Computed values

Within r2SCAN+U, ZnCoTeO6 in P-31c is found to have a phonon entropy at 50 K of 8.1 J/(mol K), a phonon entropy at 100 K of 33.3 J/(mol K), a phonon entropy at 200 K of 94.5 J/(mol K), a phonon entropy at 298 K of 151.2 J/(mol K), a phonon entropy at 600 K of 280.8 J/(mol K) and a phonon entropy at 1000 K of 389.7 J/(mol K). TiSb3S8 in R-3m was studied in r2SCAN+rVV10, where its phonon entropy at 50 K equals 41 J/(mol K), its phonon entropy at 100 K equals 120 J/(mol K), its phonon entropy at 200 K equals 266 J/(mol K), its phonon entropy at 298 K equals 372 J/(mol K), its phonon entropy at 600 K equals 571 J/(mol K) and its phonon entropy at 1000 K equals 722 J/(mol K).